Computed values

Q: What does PBEsol+DMFT give for monoclinic In₆AuCo₂Pd in Pm, #6?
A: The Sommerfeld coefficient is 15.23 mJ/(mol K²).

Q: What does r2SCAN give for Ti3TaNi2 in P4/mmm?
A: The E_hull is 60 meV atom⁻¹, the atomization energy per atom is 5.43 eV/atom, the DOS at the Fermi level is 1.09 per eV per atom, the band-structure Sommerfeld coefficient γ_band is 15.36 mJ/(mol K²), the ρ_calc is 8.27 g/cm³ and the E_form (SOC) is -0.219 eV/atom.

Q: What does r2SCAN give for CoNi2Pt in I-4m2?
A: The E_hull is 19 meV atom⁻¹, the atomization energy per atom is 5.01 eV/atom, the DOS at the Fermi level is 1.01 per eV per atom, the band-structure Sommerfeld coefficient γ_band is 9.52 mJ/(mol K²), the ρ_calc is 12.9 g/cm³ and the E_form (SOC) is -0.082 eV/atom.

Task: estimate the r2SCAN result for triclinic Cu₇RhNi₄ in P1̄, #2.
Answer: E_hull 60 meV atom⁻¹, atomization energy per atom 4.22 eV/atom, DOS at the Fermi level 0.69 per eV per atom, band-structure Sommerfeld coefficient γ_band 19.6 mJ/(mol K²) and ρ_calc 9.54 g/cm³

Q: What does PBEsol+DMFT give for Y2RhSi2 in P4/mbm?
A: The Sommerfeld coefficient is 6.115 mJ/(mol K²).

Task: estimate the r2SCAN result for tetragonal Co₃Hf₂Y in P4/mmm, #123.
Answer: E_hull 0.0 meV atom⁻¹, atomization energy per atom 5.49 eV/atom, DOS at the Fermi level 0.32 per eV per atom, band-structure Sommerfeld coefficient γ_band 4.56 mJ/(mol K²), ρ_calc 10.18 g/cm³ and E_form (SOC) -0.324 eV/atom

Experiment gives MgO (Fm-3m) a linear thermal expansion coefficient of 13.5 10⁻⁶/K (mean value) and a standard entropy of 26.94 J/(mol K) (298.15 K). Experiment gives MgO (periclase, Fm-3m) a Grüneisen parameter of 1.54 (298 K) and a heat capacity of 37.2 J/(mol K) (298 K).
Task: estimate the PBEsol result for hexagonal MgO (magnesia) in P6₃/m, #176.
Answer: lowest optical-branch frequency at the BZ center (negative for an imaginary mode) 133.0 1/cm, coefficient of linear expansion at 300 K averaged over the three principal axes 3.911 ×10⁻⁶ K⁻¹, macroscopic Grüneisen parameter at 300 K 0.512, heat capacity at constant pressure (300 K) 36.58 J/(mol K) and entropy at 298.15 K 31.62 J/(mol K)

Experiment gives Mn3P2 (phase not stated) a density of 5.12 g/cm³ (291 K).
Task: estimate the r2SCAN result for Mn3P2 in Pnma.
Answer: E_hull 5 meV atom⁻¹, atomization energy per atom 3.84 eV/atom, DOS at the Fermi level 0.38 per eV per atom, band-structure Sommerfeld coefficient γ_band 4.45 mJ/(mol K²) and ρ_calc 5.30 g/cm³

Task: estimate the r2SCAN result for CuPdO3 in Cmmm.
Answer: E_hull 0.0 meV atom⁻¹, atomization energy per atom 3.89 eV/atom, DOS at the Fermi level 0.08 per eV per atom, band-structure Sommerfeld coefficient γ_band 0.95 mJ/(mol K²) and ρ_calc 6.84 g/cm³

Q: What does r2SCAN give for orthorhombic Sn₂IrLa in Cmcm, #63?
A: The E_hull is 34 meV atom⁻¹, the atomization energy per atom is 5.14 eV/atom, the DOS at the Fermi level is 0.32 per eV per atom, the band-structure Sommerfeld coefficient γ_band is 3.00 mJ/(mol K²), the ρ_calc is 9.92 g/cm³ and the E_form (SOC) is -0.737 eV/atom.

Task: estimate the r2SCAN result for monoclinic Pt₄Pd₅Co₂ in P2/m, #10.
Answer: E_hull 69 meV atom⁻¹, atomization energy per atom 4.82 eV/atom, DOS at the Fermi level 0.94 per eV per atom, band-structure Sommerfeld coefficient γ_band 24.2 mJ/(mol K²), ρ_calc 14.68 g/cm³ and E_form (SOC) -0.022 eV/atom

Q: What does r2SCAN give for Ca2Ag2Al3 in C2/m?
A: The E_hull is 50 meV atom⁻¹, the atomization energy per atom is 3.24 eV/atom, the DOS at the Fermi level is 0.43 per eV per atom, the band-structure Sommerfeld coefficient γ_band is 7.07 mJ/(mol K²) and the ρ_calc is 4.19 g/cm³.

Q: What does PBEsol+DMFT give for Ti2ZnN in P63/mmc?
A: The Sommerfeld coefficient is 5.788 mJ/(mol K²).

Task: estimate the r2SCAN result for rhombohedral Ni₂Fe₃ in R3̄m, #166.
Answer: E_hull 105 meV atom⁻¹, atomization energy per atom 4.64 eV/atom, DOS at the Fermi level 1.00 per eV per atom, band-structure Sommerfeld coefficient γ_band 11.85 mJ/(mol K²) and ρ_calc 8.29 g/cm³

Task: estimate the r2SCAN result for orthorhombic VCu₃Te₂S₂ in Cmm2, #35.
Answer: constant-volume heat capacity at 50 K 57.6 J/(mol K), constant-volume heat capacity at 100 K 116.8 J/(mol K), constant-volume heat capacity at 200 K 167.2 J/(mol K), constant-volume heat capacity at 298 K 183.2 J/(mol K), constant-volume heat capacity at 600 K 195.2 J/(mol K) and constant-volume heat capacity at 1000 K 197.6 J/(mol K)

Q: What does r2SCAN give for monoclinic Au₅Ca₄Ge₂ in P2/m, #10?
A: The E_hull is 91 meV atom⁻¹, the atomization energy per atom is 3.73 eV/atom, the DOS at the Fermi level is 0.40 per eV per atom, the band-structure Sommerfeld coefficient γ_band is 10.3 mJ/(mol K²), the ρ_calc is 8.64 g/cm³ and the E_form (SOC) is -0.714 eV/atom.

Task: estimate the PBEsol+DMFT result for triclinic WMoSr₂O₆ in P1̄, #2.
Answer: Sommerfeld coefficient 24.00 mJ/(mol K²)

Task: estimate the PBEsol+DMFT result for trigonal VTiZr₂N₄ in P3m1, #156 (with the lattice vectors of Zr₂TiNbN₄).
Answer: Sommerfeld coefficient 16.840 mJ/(mol K²)

Q: What does PBEsol+DMFT give for TaNbW2 in Pmmm?
A: The Sommerfeld coefficient is 6.992 mJ/(mol K²).

Q: What does r²SCAN+rVV10 give for monoclinic TiNi₂Te₃ in P2₁/m, #11?
A: The E_hull is 3 meV atom⁻¹, the atomization energy per atom is 4.22 eV/atom, the DOS at the Fermi level is 0.65 per eV per atom, the band-structure Sommerfeld coefficient γ_band is 9.12 mJ/(mol K²), the ρ_calc is 6.72 g/cm³ and the E_form (SOC) is -0.508 eV/atom.

Q: What does r2SCAN give for rhombohedral RhYCa₃O₆ in R3̄c, #167?
A: The S_vib(50 K) is 10 J/(mol K), the S_vib(100 K) is 50 J/(mol K), the S_vib(200 K) is 146 J/(mol K), the S_vib(298 K) is 228 J/(mol K), the S_vib(600 K) is 398 J/(mol K) and the S_vib(1000 K) is 534 J/(mol K).

Q: What does PBEsol+DMFT give for orthorhombic CrB₄ (chromium tetraboride) in Immm, #71?
A: The Sommerfeld coefficient is 1.295 mJ/(mol K²).

Task: estimate the r2SCAN result for orthorhombic Al₁₆Pt₉Ca₂ in Immm, #71.
Answer: E_hull 6 meV atom⁻¹, atomization energy per atom 5.19 eV/atom, DOS at the Fermi level 0.31 per eV per atom, band-structure Sommerfeld coefficient γ_band 20.0 mJ/(mol K²), ρ_calc 8.35 g/cm³ and E_form (SOC) -1.001 eV/atom

Task: estimate the r2SCAN result for bulk Ni₃Sn₄.
Answer: relative volume change upon formation from the pure elements -12.5 %, enthalpy of formation from the elements -165.2 kJ/mol and E(compound) − E(competing phases) -7.7 kJ/mol